We ran DFT (PBEsol) on indium gallium aluminum oxide (InGa₂AlO₆) (#148) and found that its volume of the conventional unit cell (hexagonal axes) is 316.5 Å³, its number of formula units Z is 3 and its volume per atom is 10.55 Å³. We ran rigid-ion Morse (force field) on LiNbO3-type zinc tin trioxide and found that its volume of the conventional unit cell (hexagonal axes, Z = 6) is 330.8 Å³. We ran SCAN on intermetallic NbIr₃ (#194) and found that its volume of the conventional unit cell is 114.6 Å³ and its number of formula units Z is 2. When HfTi2MoSi4 (Pmmm) is calculated with PET-OMAD-S (machine-learned potential), the volume of the conventional unit cell is 119.5 Å³, the number of atoms in the cell is 8 and the volume per atom is 14.94 Å³. We ran DFT (PBE) on lead tin fluoride (Pb₂SnF₆) (#2) and found that its volume of the conventional unit cell is 344.5 Å³ and its number of atoms in the cell is 18. When terbium cadmium chromium oxide (TbCdCr₂O₈) (#119) is calculated with r2SCAN+U, the volume of the conventional unit cell (24 atoms) is 317.0 Å³. We ran DFT (PBEsol) on α-sodium aluminum dioxide and found that its volume of the conventional unit cell (hexagonal axes) is 113.9 Å³ and its number of formula units Z is 3. We ran SCAN on strontium lanthanum titanium oxide (SrLaTiO₄) (#107) and found that its volume of the conventional unit cell is 191.2 Å³ and its number of formula units Z is 2. We ran r2SCAN meta-GGA on La3Ru4Sn4 (I-43m) and found that its volume of the conventional unit cell (22 atoms) is 522.3 Å³. We ran r2SCAN meta-GGA on intermetallic TaNbWMo (#216) and found that its volume of the conventional unit cell is 267.7 Å³, its number of formula units Z is 4 and its volume per atom is 16.73 Å³. When alpha-quartz SiO2 (P3121) is calculated with non-SCC DFTB (tight binding), the volume of the conventional unit cell is 110.7 Å³ and the number of formula units Z is 3. When MoC (P63/mmc) is calculated with r2SCAN meta-GGA, the volume of the conventional unit cell (Z = 2) is 41.81 Å³. When anatase-type tin(IV) oxide is calculated with DFT (PBEsol), the volume of the conventional unit cell (12 atoms) is 165.4 Å³. We ran DFT (PBE) on Sc2InGa3N6 (Cm) and found that its volume of the conventional unit cell (24 atoms) is 276.9 Å³. We ran optB88-vdW on SnPbGe2Se4 (P4/mmm) and found that its volume of the conventional unit cell is 215.4 Å³, its number of atoms in the cell is 8 and its volume per atom is 26.93 Å³. We ran SevenNet-l3i5+D3(BJ) (machine-learned potential) on Cl₂P₂PtZr (#6) (remark: doubtful: it relaxed to a cell whose proportions differ from the given one's by over 8%) and found that its volume of the conventional unit cell is 122.3 Å³ and its number of formula units Z is 1. When barium calcium selenide (BaCaSe) (#129) is calculated with r2SCAN meta-GGA, the volume of the conventional unit cell is 478.9 Å³ and the number of formula units Z is 4. When C₂H₆Mg (#14) is calculated with rVV10, the volume of the conventional unit cell is 307.7 Å³ and the number of atoms in the cell is 36. When InAl3AsSb3 (Pm) is calculated with PET-MAD-S 1.6 (machine-learned potential), the volume of the conventional unit cell (8 atoms) is 232.6 Å³ and the volume per atom is 29.07 Å³. We ran r2SCAN+rVV10 on beta-cuprous mercuric iodide and found that its volume of the conventional unit cell is 449.0 Å³ and its number of atoms in the cell is 14. We ran DFT (PBE) on diamond cubic Si (Fd-3m) and found that its volume of the conventional unit cell (8 atoms) is 163.5 Å³. When NaCl-type calcium monoselenide is calculated with DFT (PBEsol), the volume of the conventional unit cell (8 atoms) is 202.0 Å³ and the volume per atom is 25.25 Å³. When Ag₂GeSe₃TeZn (#38) is calculated with PET-OMAD-S (machine-learned potential), the volume of the conventional unit cell is 819.3 Å³ and the number of atoms in the cell is 32. When rock-salt scandium(III) nitride (#225) is calculated with RPBE, the volume of the conventional unit cell (8 atoms) is 93.89 Å³. When titanium cobalt nickel silicide (Ti₄CoNi₃Si₄) (#6) is calculated with r2SCAN meta-GGA, the volume of the conventional unit cell (12 atoms) is 154.9 Å³. We ran GAM on palladium gold germanide (Pd₄Au₄Ge) (#139) and found that its volume of the conventional unit cell (Z = 2) is 309.7 Å³. When BeBi₄PbSnZn (#82) is calculated with HISS, the volume of the conventional unit cell is 522.5 Å³, the number of formula units Z is 2 and the volume per atom is 32.66 Å³. We ran r2SCAN+U+rVV10 on manganese plutonium chloride (MnPuCl₆) (#12) and found that its volume of the conventional unit cell (16 atoms) is 421.6 Å³. We ran DFT-LDA on intermetallic MnFe₂Pt (#119) (remark: not the ground state; doubtful) and found that its volume of the conventional unit cell (Z = 2) is 92.10 Å³. When intermetallic FeNi₅ (#65) is calculated with EAM (force field), the volume of the conventional unit cell is 132.2 Å³ and the number of formula units Z is 2. We ran r2SCAN meta-GGA on TiSi3 (P4/nmm) and found that its volume of the conventional unit cell is 118.5 Å³ and its number of formula units Z is 2. When intermetallic Er₁₆Ru₃Rh₃Pt₄₂ (#160) is calculated with r2SCAN meta-GGA, the volume of the conventional unit cell (hexagonal axes) is 3210 Å³, the number of atoms in the cell is 192 and the volume per atom is 16.72 Å³.